{"formula": "AlSr2O4", "sg": "I4/mmm", "xc": "DFT (r2SCAN)", "modulus of rigidity [GPa]": 64.0, "Young's modulus E [GPa]": 164, "Poisson coefficient": 0.28, "density ρ [g cm⁻³]": 4.91, "modulus of hydrostatic compression [GPa]": 125, "universal anisotropy index A^U": 0.26}
{"formula": "Ni8Fe2Ge", "sg": "C2/m", "xc": "DFT (r2SCAN)", "modulus of rigidity [GPa]": 82, "Young's modulus E [GPa]": 218}